Calculated properties

HfNi6Si4 [R-3m] / GGA-PBEsol / volume 11.7 Å³/atom